Calculations on Ta6Te (space group C2/c) with SevenNet-l3i5 (machine-learned potential) yield a bulk modulus of 151 GPa.

With DFT-r2SCAN, we obtain for LaMg3Ni (space group #11) a bulk modulus of 46 GPa.

With DFT-r2SCAN, we obtain for BaCa2Zn2 (space group Cmmm) a bulk modulus of 22 GPa.

Calculations on Cu2ZrSn (space group #194) with DFT-r2SCAN yield a bulk modulus of 128 GPa.

Calculations on Y2Sc (space group #8) with DFT-r2SCAN yield a bulk modulus of 44 GPa.

With PET-MAD-S 1.6 (machine-learned potential), we obtain for Zr2Sn (space group #139) a bulk modulus of 95 GPa.

Calculations on CoPd3 (space group #129) (using the CoNi3 cell parameters) with DFT-r2SCAN (remark: doubtful) yield a bulk modulus of 676 GPa.

Calculations on Zr2CoCuGe2 (space group #26) with DFT-r2SCAN yield a bulk modulus of 146 GPa.

Calculations on NiPtCrO6 (space group #163) with r2SCAN+U yield a bulk modulus of 168 GPa.

Calculations on Sr2CuGa7 (space group P4mm) with DFT-r2SCAN yield a bulk modulus of 61 GPa.

Calculations on Sb4Te3Se3 (space group Pmc21) with r2SCAN+rVV10 yield a bulk modulus of 21 GPa.

With DFT-r2SCAN, we obtain for Tc12Fe17 (space group I-43m) a bulk modulus of 201 GPa.

Calculations on HfNb4C5 (space group #166) with SevenNet-l3i5 (machine-learned potential) yield a bulk modulus of 280 GPa.

Calculations on HfRu2IrB (space group #123) with DFT-r2SCAN yield a bulk modulus of 272 GPa.

Calculations on Au6InSb (space group #139) with DFT-r2SCAN yield a bulk modulus of 113 GPa.

Calculations on Ti2Ni3Rh3 (space group #47) with DFT-r2SCAN yield a bulk modulus of 223 GPa.

With r2SCAN+rVV10, we obtain for Mg3Ga2Sb2TeSe2 (space group #44) a bulk modulus of 48 GPa.

With DFT-r2SCAN, we obtain for cubic ye'elimite (Ca4Al6O12(SO4)) a bulk modulus of 94 GPa.

With DFT-r2SCAN, we obtain for CoNi2AuN (space group P4/mmm) a bulk modulus of 216 GPa.

With DFT-r2SCAN, we obtain for Ca2NCl (space group #166) a bulk modulus of 65 GPa.

Calculations on Sr3Zn2In2Ge4 (space group P-3m1) with DFT-r2SCAN yield a bulk modulus of 50 GPa.

With r2SCAN+U, we obtain for Ba5Cr3O12F (space group P63) a bulk modulus of 64 GPa.

With DFT-PBEsol, we obtain for RbCuAg2TeSe (space group Cm) a bulk modulus of 15 GPa.

Calculations on WNi6Al (space group #123) with DFT-r2SCAN yield a bulk modulus of 228 GPa.